First-principles data

Crystal  Space group  Functional  Result
monoclinic Al$_2$Ga$_6$Mg  C2/c  r2SCAN  electrons per atom (filled shells, Ga 4s) 1.1; band centre from the Fermi level (filled shells, Ga 4s) -6.19 eV; electrons per atom (filled shells, Ga 4p) 2.2; band centre from the Fermi level (filled shells, Ga 4p) -3.81 eV; electrons per atom (filled shells, Al 3p) 1.9; band centre from the Fermi level (filled shells, Al 3p) -4.61 eV
Ru5Al6  Immm  r2SCAN  electrons per atom (filled shells, Ru 4d) 7.7; band centre from the Fermi level (filled shells, Ru 4d) -2.06 eV; electrons per atom (filled shells, Al 3p) 1.9; band centre from the Fermi level (filled shells, Al 3p) -3.52 eV